We ran HSE06 + SOC on electrons in AuK3Ge4 (space group No. 59) and found that its Seebeck coefficient at 900 K and a carrier concentration of 1e+18 cm⁻³ is -607 μV K⁻¹, its Seebeck coefficient at 900 K and a carrier concentration of 1e+19 cm⁻³ is -459 μV K⁻¹, its Seebeck coefficient at 900 K and a carrier concentration of 1e+20 cm⁻³ is -266 μV K⁻¹ and its Seebeck coefficient at 900 K and a carrier concentration of 1e+21 cm⁻³ is -96 μV K⁻¹. When Ba12Pt2Ag5 (space group C2/m) is calculated with r2SCAN meta-GGA, the number of 5p electrons per barium atom in filled states is 6.0, the centroid of the occupied Ba 5p PDOS (EF = 0) is -14.57 eV, the number of 5d electrons per platinum atom in filled states is 9.5, the centroid of the occupied Pt 5d PDOS (EF = 0) is -3.21 eV, the number of 4d electrons per silver atom in filled states is 9.9 and the centroid of the occupied Ag 4d PDOS (EF = 0) is -5.02 eV. When P3121 AlAsO4(01-12) on Pnma YAlO3(100) is calculated with r2SCAN+rVV10, the work of interfacial separation is 1.84 J m⁻² and the shortest film–substrate distance is 1.82 Å. We ran r2SCAN+rVV10 on In3RbS5 (space group No. 10) (temperature: 300 K) and found that its third-order force as a percentage of the second-order force for classical thermal displacements is 20, its percent of heat-carrying phonon scattering due to four-phonon processes is 21 and its tunnelling contribution as a percentage of thermal conductivity is 31. We ran r2SCAN meta-GGA on BiCoTi (space group No. 216) (temperature: 600 K) and found that its third-order force as a percentage of the second-order force for classical thermal displacements is 20, its percent of heat-carrying phonon scattering due to four-phonon processes is 20 and its tunnelling contribution as a percentage of thermal conductivity is 1. We ran PBEsol+DMFT at 600 K with a fixed double counting on FeMn2S3 (space group No. 119) (double counting: fixed, bands: pbesol, kelvin: 600) and found that its magnetic-ion character at the poorer band edge in DMFT, set to 0 if gapless or if a wide band determines the gap is 0.00 % and its DMFT average long-lived local moment per Mn atom is 4.39 Bohr magnetons. When the point defect Va(P) in luzonite-type Ga3InP4 (under the most favorable growth conditions for the defect) is calculated with r2SCAN with HSE06 band edges, the energy of formation for net charge -3 with the electron chemical potential at the VBM is 7.07 eV. We ran r2SCAN meta-GGA on RuSe2 (space group Pa-3) (at 600 K) and found that its phonon frequency at which cumulative κ_lat reaches 50% of the total is 104 cm-1 and its phonon frequency at which cumulative κ_lat reaches 90% of the total is 188 cm-1. We ran r2SCAN shifted to the HSE06 gap on Li2H2Te (space group No. 71) and found that its static index of refraction (electronic only) is 2.19, its high-frequency relative permittivity is 4.82, its n at 589 nm is 2.31, its long-wavelength birefringence is 0.085, its birefringence (λ = 589 nm) is 0.106 and its V-number is 14. When NiCdCs2F6 (space group No. 225) is calculated with r2SCAN+U, the theoretical band gap Eg is 4.5 eV. We ran r2SCAN+rVV10 on CsKCaCl4 (space group I4mm) and found that its NN Ca–Cl separation is 2.65 Å, its NN K–Cl separation is 3.18 Å and its NN Cs–Cl separation is 3.26 Å. We ran r2SCAN+rVV10 on In2CaAs (space group No. 38) and found that its NN In–As separation is 2.80 Å and its NN Ca–As separation is 2.99 Å. When ZrY2N3 (space group No. 164) is calculated with r2SCAN, for the best-conducting or the mean polarisation, the photon energy at which the imaginary part of the interband dielectric function reaches 1 (highest-conductivity polarization or polarization average) is 0.37 eV and the lowest plasmon energy for the most conductive or the average polarisation is 1.96 eV. We ran r2SCAN meta-GGA on Al2AgCa5 (space group No. 140) and found that its theoretical band gap Eg is 0.0 eV. We ran r2SCAN + SOC on CsTlH2F4 (space group No. 97) and found that its valence-band spin splitting Δv is 0.00 meV, its spin splitting of the conduction band is 130 meV and its coefficient α of the linear-in-k spin splitting in the conduction band is 0.67 eV Å. We ran HSE06+D3 on Bi2PbTe4 (space group No. 166) (temperature: 300) and found that its c-axis κl at room temperature obtained by solving the BTE at the HSE06 level is 1.44 W/mK. We ran r2SCAN meta-GGA on AlMg8 (space group No. 139) and found that its electric field gradient Vzz at Al is -0.50 ×10²¹ V/m², its Al quadrupolar asymmetry parameter ηQ is 0.00, its absolute value of the nuclear quadrupole coupling constant of aluminum is 1.75 MHz and its highest pure quadrupole resonance frequency of aluminum is 0.526 MHz. We ran r2SCAN with HSE06 band edges on PtZn on 4H-SiC(000-1) (remark: this method failed its lab check) and found that its Schottky barrier Φn is 1.20 eV and its Schottky barrier Φp is 1.94 eV. When SnPtEr (space group No. 189) is calculated with r2SCAN meta-GGA, the unscreened Drude plasma energy is 3.08 eV, the lowest unscreened intraband plasma energy over electric-field directions is 2.38 eV, the lowest-energy plasmon is 14.83 eV, the solar absorptance at zero transmittance is 49 %, the luminous transmittance T_lum for a 10 nm thin film is 24 % and the hyperbolic bandwidth is 0.01 eV. We ran r2SCAN+rVV10 on AgCrTe2 (space group R3m) and found that its ab-plane effective electron mass is 0.89 m₀ and its effective electron mass in the c direction is 3.9 m₀. When Ag2Pd9Hf (space group No. 123) is calculated with r2SCAN meta-GGA, the bulk modulus is 167 GPa. We ran r2SCAN+U+rVV10 on FeMnTlCl6 (space group No. 149) and found that its magnitude of ms(Mn) with SOC is 4.47 Bohr magnetons and its magnitude of ms(Fe) with SOC is 4.06 Bohr magnetons. We ran r2SCAN + SOC on LiPF (space group P-3m1) and found that its valence-band spin splitting Δv is 0.00 meV, its linear spin-splitting coefficient for holes is 0.00 eV Å, its spin splitting of the conduction band is 0.00 meV and its coefficient α of the linear-in-k spin splitting in the conduction band is 0.00 eV Å. When C30H20Cd3N14S12 (space group P-1) is calculated with r2SCAN+rVV10, the cell volume per atom is 14 Å³ per atom.